AlSe (space group #160) by r2SCAN+D4 → volume of the conventional unit cell (hexagonal axes, 12 atoms) 301.7 Å³, volume per atom 25.14 Å³
Fe3Mn (space group P4/mmm) by PBEsol → volume of the conventional unit cell 42.89 Å³, number of atoms in the cell 4
AlHTe (space group #98) by r²SCAN → volume of the conventional unit cell 710.9 Å³, number of atoms in the cell 24
PdAu6In (space group #69) by HSE06 → volume of the conventional unit cell (32 atoms) 561.7 Å³
ReCoCu2AuGe (space group #156) by r²SCAN → volume of the conventional unit cell 82.20 Å³, number of formula units Z 1
Mg6PtIn2 (space group #189) by r²SCAN → volume of the conventional unit cell (Z = 1) 190.1 Å³, volume per atom 21.12 Å³
AgCuMnSiTe4 (space group #82) by HSE06 → volume of the conventional unit cell 469.0 Å³, number of atoms in the cell 16
MgSbSe2Br (space group #12) by r2SCAN+rVV10 → volume of the conventional unit cell 517.2 Å³, number of formula units Z 4, volume per atom 25.86 Å³